According to r2SCAN shifted to the HSE06 gap, K2MgSnO4 (I-4) has an onset of direct absorption at 1 per μm of 4.44 eV, a calculated onset above band gap of 0.02 eV, an onset of direct absorption at 10 per μm of 4.91 eV, a direct absorption at 589 nm of 0.00 per μm and an efficiency of an ideal solar cell 0.5 μm thick by direct absorption of 0.0 %.
According to HSE06, MnAl2TeO8 (Cmmm) has a sizes of the largest moments within atomic spheres (Mn) of 2.61 μB.
According to r2SCAN+rVV10 with HSE06 band edges, a Se vacancy (V_{Se}) in BaLaAuSeS2 (Cmcm) (remark: further charges may be stable) has a zero phonon line (electron capture at charge +2) of 1.63 eV, a relaxation energy (electron capture at charge +2) of 0.50 eV, a mean phonon energy (electron capture at charge +2) of 15 meV, a lower bound on the Huang Rhys factor (electron capture at charge +2) of 34.5, a classical barrier to nonradiative capture (electron capture at charge +2) of 0.63 eV and an emission peak if radiative (electron capture at charge +2) of 1.13 eV.
According to r2SCAN, the (013) face of CaAg2Si2 (Pmma) has a surface energy of 0.89 J/m².
According to an estimate of Ce³⁺'s light (r2SCAN+U ΔSCF and a learned potential's force constants, scaled to measurement), LiSr4B3N6 (Im-3m) has an estimated energy of Ce³⁺'s 5d-4f emission of 2.46 eV.
At the r2SCAN+rVV10 shifted to the HSE06 gap level, C12H20N2O2 (C2/c) shows a refractive index at long wavelengths of 1.61, an electronic permittivity of 2.60, a refractive index at 589 nm of 1.63, a birefringence at long wavelengths of 0.075, a birefringence at 589 nm of 0.082 and a Abbe number of 59.
According to r2SCAN, ordered Cs0.5Rb0.5IO3 (Pm) has a mean Bader basin volume (Cs) of 33.2 Å³, a mean Bader basin volume (Rb) of 27.0 Å³, a mean Bader basin volume (I) of 16.6 Å³ and a mean Bader basin volume (O) of 17.3 Å³.
At the HSE06 level, Ir3Co (I4/mmm) (-1% strain applied along the [001] axis) shows a magnetic moment of 0.68 μB per atom.
At the r2SCAN level, In3Sn2 (Immm) shows a wavelength (dip in reflectance) of 580 nm and a reflectance (dip in reflectance) of 83 %.
According to PBEsol, Cs2Ba2AsSb (P4mm) (remark: doubtful) has a volume of 46.8 Å³ per atom.
At the r2SCAN+rVV10 level, Ba4SbAsO (I4mm) shows an electron mass (in the ab plane) of 0.21 m_e and an electron mass (along c) of 0.94 m_e.
At the r2SCAN level, the (001) face of RuCuZn2 (Cmcm) shows a work function of 4.72 eV.
According to r2SCAN, La3Pd3Ge (Imm2) has an elastic constant (C44) of 22.7 GPa, an elastic constant (C55) of 14.0 GPa and an elastic constant (C66) of 18.6 GPa.
At the r2SCAN+rVV10 level, the (001) surface of PN9S (P21/c) shows a surface energy of 0.13 J/m².
At the r2SCAN level, Pd4CuAs2 (P4/mmm) shows an interband ε2 (0.5 eV) of 45, an interband ε2 (0.75 eV) of 36, an interband ε2 (1 eV) of 29, an interband ε2 (1.25 eV) of 25, an interband ε2 (1.5 eV) of 22 and an interband ε2 (2 eV) of 14.
At the r2SCAN+rVV10 level, Ba2IrGa2 (R-3m) shows a plasma frequency of 3.00 eV, a rms Fermi velocity of 3.88 ×10⁵ m/s, a resistivity times mean free path of 24.2 ×10⁻¹⁶ Ω m², a lowest plasma frequency of 1.02 eV, a highest plasma frequency of 3.61 eV and a resistivity times mean free path along best axis of 17.3 ×10⁻¹⁶ Ω m².